Calculated properties

Pd2PtGa [Fmmm] | DFT (r2SCAN) | shear elastic modulus: 48.5 GPa | elastic modulus: 134 GPa | lateral contraction ratio ν: 0.38 | mass density: 13.4 g/cm3 | bulk modulus under hydrostatic loading: 186 GPa | universal elastic anisotropy index: 0.53
LaCoPdGe2 [I-4m2] | r2SCAN+SOC | cobalt orbital moment m_orb for S ∥ c: 0.075 Bohr magnetons | orbital moment μ_L of Co with magnetisation parallel to [1 −1 0]: 0.078 Bohr magnetons
La2PdAgZn4 [Amm2] | DFT (r2SCAN) | average Bader volume per La atom: 22.4 Å^3 | average Bader volume per Pd atom: 22.6 Å^3 | average Bader volume per Ag atom: 22.0 Å^3 | average Bader volume per Zn atom: 18.1 Å^3
MnFeCo2 [P4/mmm], Zn-on-Fe substitution, 1/8 substitution | DFT (r2SCAN) | energy of substitution: 0.93 eV
BTe [R-3m] | r2SCAN+SOC | spin-orbit splitting energy Δ_0 of the valence band: 0.78 eV | SOC-induced valence-band spin splitting: 0.00 meV | linear spin-splitting coefficient for holes: 0.00 eV Å | energy separation of the spin-split conduction bands: 0.00 meV | CB spin-splitting coefficient α: 0.00 eV Å
B0.933In0.067P [P63mc], random alloy | hybrid DFT (HSE06) | band gap from the valence band maximum to the conduction band edge at M: 1.82 eV
In(SeH)Se [Pc] | r2SCAN+rVV10 | calculated E_g (monolayer): 1.35 eV
a-Ag8S63Si29 | r2SCAN+rVV10 (remark: a learned potential made the glass) | harmonic heat capacity at 100 K: 0.298 J/(g K) | harmonic heat capacity at 150 K: 0.402 J/(g K) | harmonic heat capacity at 200 K: 0.476 J/(g K) | harmonic heat capacity at 250 K: 0.527 J/(g K) | harmonic heat capacity at 300 K: 0.563 J/(g K) | harmonic heat capacity at 400 K: 0.605 J/(g K)